r²SCAN predicts that Cr₇Se₈ (space group C2/m, No. 12) has an interband ε2 at 3 eV of 3.5 and an interband ε2 at 5 eV of 8.3.

r²SCAN gives AgAl₃As₂Se₂ (space group P-4m2, No. 115) (remark: signs depend on the cell's orientation) a frequency-doubling coefficient d31 of 13.1 pm/V.